r²SCAN+rVV10 run on corderoite (Hg₃S₂Cl₂) finished: rate of change of the band gap with pressure = 9.3 meV/GPa, calculated band-gap deformation potential dE_g/d ln V = -0.28 eV, calculated direct-gap volume deformation potential a_V = -0.32 eV, hydrostatic bulk modulus = 30.5 GPa
DFT (r2SCAN) run on Sc₄Ag₂O [I4/mmm, No. 139] (remark: the magnetic order is undecided) finished: site magnetic moment (max.) = 0.15 μB, μ_0M = 0.14 T, absolute value of the spin polarization at E_F = 58 %
DFT (r2SCAN) run on La₃Mg₃Pd₂Au [P6̄2m, No. 189] finished: Drude plasma frequency = 3.32 eV, Fermi-surface rms average of v_F = 3.96 ×10⁵ m/s, electrical resistivity times electron MFP = 18.9 ×10⁻¹⁶ Ω m², minimum plasma frequency = 2.75 eV, maximum plasma energy ħω_p = 4.23 eV, product of bulk resistivity and mean free path (ρ_0λ) along the optimal axis = 12.2 ×10⁻¹⁶ Ω m²
hybrid DFT (HSE06) run on SnSb3 [R-3m], (10-11) surface, 12.3 Å film finished: calculated energy band gap = 0.00 eV
DFT (r2SCAN) run on yttrium chromate(V) (YCrO₄) [I4₁/amd, No. 141] finished: Cr–O nearest-neighbor distance = 1.69 Å, Y–O nearest-neighbor distance = 2.30 Å
r²SCAN shifted to the HSE06 gap+SOC run on Rb₃TlI₄ [I4/mmm, No. 139] finished: direct optical absorption onset E_onset at 1 μm⁻¹ = 3.19 eV, calculated onset–gap separation (E_onset − E_gap) = 0.00 eV, direct optical absorption onset E_onset at 10 μm⁻¹ = 3.77 eV, α at 589 nm (direct transitions only) = 0.00 per μm, maximum theoretical PV efficiency for a 0.5-micrometer-thick absorber (direct absorption only) = 2.9 %
r²SCAN+SOC run on HfNb₂MoC₄ [P2/m, No. 10] finished: heat of formation = -0.62 eV per atom
DFT (r2SCAN) run on CoNb₄S₈ [P6₃/mmc, No. 194], (101̄0) facet, top layer 2 Nb, then 4 S finished: surface energy = 1.27 J m-2
DFT (r2SCAN) run on PrMnGe [P4/nmm, No. 129] finished: atomic volume = 22.1 A^3/atom
HSE06+SOC run on lithium zinc germanate (Li₂ZnGeO₄) [Pmn2₁, No. 31], holes finished: Seebeck coefficient (1e+18 cm⁻³ doping, 900 K) = 870 μV/K, Seebeck coefficient (1e+19 cm⁻³ doping, 900 K) = 672 μV/K, Seebeck coefficient (1e+20 cm⁻³ doping, 900 K) = 474 μV/K, Seebeck coefficient (1e+21 cm⁻³ doping, 900 K) = 278 μV/K
DFT (r2SCAN) run on Eu₂(CN₂)Br₂ [C2/m, No. 12] finished: magnetization M = 2.00 μB per atom
hybrid DFT (HSE06) run on Na2RhH5 [Pnma] finished: calculated minimum direct energy gap = 4.09 eV, calculated band gap with SOC = 3.88 eV
r²SCAN with the gap of HSE06, with independent particles run on β-Ca₃Al₂N₄ finished: imaginary part of the film's refractive index at 532 nm = 0.00, Re(ñ) of the film at 532 nm = 2.26
r²SCAN+rVV10 run on CaMgTe₂ [R3̄m, No. 166] (remark: without LO-TO splitting) finished: maximum zone-center phonon frequency (no LO-TO splitting) = 250 cm-1
MACE-MPA-0 (machine-learned potential) run on Ba₂Sr₂As₂O [I4/mmm, No. 139] finished: lowest optical phonon frequency at Γ (imaginary shown as negative) = 57.72 cm-1
DFT-PBEsol run on HgZnTe2 [P-4m2], -1.5% biaxial strain in the (001) plane finished: lowest optical phonon frequency at Γ (imaginary shown as negative) = 30.45 cm-1, average κ_L at 300 K = 2.230 W/(m K), lattice thermal conductivity κ_⊥ (normal to c) at 300 K = 2.420 W/(m K), c-axis lattice thermal conductivity at 300 K = 1.851 W/(m K), Tr(κ_L)/3 at 300 K with zero isotopic mass variance = 2.249 W/(m K)